Q: What does r²SCAN give for CaZn2Al2 in I4/mmm?
A: The magnetic moment is 0.00 μB per formula unit.